## Cu2ZnSiTe2S2 (C2), S vacancy
r²SCAN with HSE06 band edges results
zero-phonon line for hole capture in charge state -1: 1.10 eV
reorganization energy for hole capture by the q = -1 defect: 0.16 eV
average phonon energy ⟨ħω⟩ for hole trapping at a defect of charge -1: 21 meV
crossing-point barrier for nonradiative multiphonon hole capture by the center in charge state -1: 1.40 eV
emission maximum assuming radiative hole capture by a center of charge -1: 0.94 eV
emission bandwidth at 300 K for hole capture by a center of charge -1: 0.22 eV

## rutile tin(IV) oxide (P4₂/mnm), point defect Li_Sn
hybrid DFT (HSE06) results
remark: further charges may be stable
zero-phonon line for hole capture in charge state -2: 1.62 eV
reorganization energy for hole capture by the q = -2 defect: 0.85 eV
average phonon energy ⟨ħω⟩ for hole trapping at a defect of charge -2: 39 meV
lower limit of the Huang-Rhys parameter for hole capture at q = -2: 21.8
crossing-point barrier for nonradiative multiphonon hole capture by the center in charge state -2: 0.17 eV
emission maximum assuming radiative hole capture by a center of charge -2: 0.77 eV

## strontium gallium tantalate (I4/m), point defect V_Ta
r²SCAN with HSE06 band edges results
zero-phonon transition energy for electron capture by the q = -1 defect: 3.62 eV
structural relaxation energy after a defect of charge -1 captures an electron: 3.35 eV
mean phonon energy of the q → q − 1 electron-capture transition with q = -1: 50 meV
lower bound on the electron–phonon coupling strength (Huang–Rhys S) for electron capture at defect charge -1: 66.9
classical energy barrier to non-radiative electron capture by the defect in charge state -1: 0.01 eV

## Zn₃P₂S₈ (P4̄n2), point defect F_S, crystallographic site 8i, (x, y, z) = (0.03, 0.24, 0.37)
r²SCAN with HSE06 band edges results
zero-phonon transition energy for electron capture by the q = 0 defect: 1.96 eV
structural relaxation energy after a defect of charge 0 captures an electron: 1.33 eV
mean phonon energy of the q → q − 1 electron-capture transition with q = 0: 36 meV
lower bound on the electron–phonon coupling strength (Huang–Rhys S) for electron capture at defect charge 0: 36.7
classical energy barrier to non-radiative electron capture by the defect in charge state 0: 0.07 eV

## Cs₂LiScCl₆ (R3̄m), point defect Mg_Sc, crystallographic site 3a located at 0, 0, 0
r²SCAN+rVV10 with HSE06 band edges results
remark: further charges may be stable
zero-phonon transition energy for electron capture by the q = 0 defect: 3.79 eV
structural relaxation energy after a defect of charge 0 captures an electron: 1.68 eV
mean phonon energy of the q → q − 1 electron-capture transition with q = 0: 29 meV
lower bound on the electron–phonon coupling strength (Huang–Rhys S) for electron capture at defect charge 0: 57.1
classical energy barrier to non-radiative electron capture by the defect in charge state 0: 0.66 eV
photoluminescence peak energy for radiative recombination of a conduction-band electron with the defect in charge state 0: 2.11 eV

## gudmundite (FeSbS), point defect P_S
r²SCAN with HSE06 band edges results
zero-phonon transition energy for electron capture by the q = 0 defect: 0.72 eV
structural relaxation energy after a defect of charge 0 captures an electron: 0.20 eV
mean phonon energy of the q → q − 1 electron-capture transition with q = 0: 38 meV
lower bound on the electron–phonon coupling strength (Huang–Rhys S) for electron capture at defect charge 0: 5.3
classical energy barrier to non-radiative electron capture by the defect in charge state 0: 0.34 eV
photoluminescence peak energy for radiative recombination of a conduction-band electron with the defect in charge state 0: 0.52 eV

## orthorhombic germanium disulphide, point defect Cl_S, Wyck. 16b, frac. coords. 0.09 0.27 0.41
r²SCAN+rVV10 with HSE06 band edges results
zero-phonon line for hole capture in charge state 0: 1.86 eV
reorganization energy for hole capture by the q = 0 defect: 0.99 eV
average phonon energy ⟨ħω⟩ for hole trapping at a defect of charge 0: 20 meV
lower limit of the Huang-Rhys parameter for hole capture at q = 0: 50.3
crossing-point barrier for nonradiative multiphonon hole capture by the center in charge state 0: 0.19 eV
emission maximum assuming radiative hole capture by a center of charge 0: 0.87 eV

## C6H5K2NaO7 (P-1), H vacancy, site 2i at 0.28 0.7 0.89
r²SCAN+rVV10 with HSE06 band edges results
remark: further charges may be stable
zero-phonon line for hole capture in charge state -1: 3.41 eV
reorganization energy for hole capture by the q = -1 defect: 1.06 eV
average phonon energy ⟨ħω⟩ for hole trapping at a defect of charge -1: 106 meV
crossing-point barrier for nonradiative multiphonon hole capture by the center in charge state -1: 1.31 eV
emission maximum assuming radiative hole capture by a center of charge -1: 2.35 eV
emission bandwidth at 300 K for hole capture by a center of charge -1: 0.80 eV

## K-phase YSiO₂N (C2/c), point defect S_N, at (0.1, 0.34, 0.12), Wyckoff 8f
r²SCAN with HSE06 band edges results
remark: further charges may be stable; By its imaginary polar vibration the perfect crystal would distort at 0 K, and these numbers are for the undistorted form
zero-phonon line for hole capture in charge state -1: 3.79 eV
reorganization energy for hole capture by the q = -1 defect: 2.61 eV
average phonon energy ⟨ħω⟩ for hole trapping at a defect of charge -1: 35 meV
crossing-point barrier for nonradiative multiphonon hole capture by the center in charge state -1: 0.13 eV
emission maximum assuming radiative hole capture by a center of charge -1: 1.18 eV
emission bandwidth at 300 K for hole capture by a center of charge -1: 0.93 eV

## BaSi₂O₂N₂ (Pbcn), vanadium replacing Si
r²SCAN with HSE06 band edges results
zero-phonon line for hole capture in charge state 0: 2.49 eV
reorganization energy for hole capture by the q = 0 defect: 1.05 eV
average phonon energy ⟨ħω⟩ for hole trapping at a defect of charge 0: 86 meV
lower limit of the Huang-Rhys parameter for hole capture at q = 0: 12.3
crossing-point barrier for nonradiative multiphonon hole capture by the center in charge state 0: 0.49 eV
emission maximum assuming radiative hole capture by a center of charge 0: 1.44 eV

## tritantalum pentanitride (Cmcm), point defect Ni_Ta, at (0, 0.13, 0.56), Wyckoff 8f
r²SCAN with HSE06 band edges results
remark: further charges may be stable
zero-phonon line for hole capture in charge state -2: 1.13 eV
reorganization energy for hole capture by the q = -2 defect: 0.49 eV
average phonon energy ⟨ħω⟩ for hole trapping at a defect of charge -2: 54 meV
lower limit of the Huang-Rhys parameter for hole capture at q = -2: 9.0
crossing-point barrier for nonradiative multiphonon hole capture by the center in charge state -2: 0.21 eV
emission maximum assuming radiative hole capture by a center of charge -2: 0.64 eV

## SrMg2S3 (P-3m1), S vacancy, site 1b at 0 0 0.5
r²SCAN with HSE06 band edges results
remark: further charges may be stable
zero-phonon line for hole capture in charge state +1: 2.36 eV
reorganization energy for hole capture by the q = +1 defect: 0.75 eV
average phonon energy ⟨ħω⟩ for hole trapping at a defect of charge +1: 36 meV
lower limit of the Huang-Rhys parameter for hole capture at q = +1: 21.0
crossing-point barrier for nonradiative multiphonon hole capture by the center in charge state +1: 0.86 eV
emission maximum assuming radiative hole capture by a center of charge +1: 1.61 eV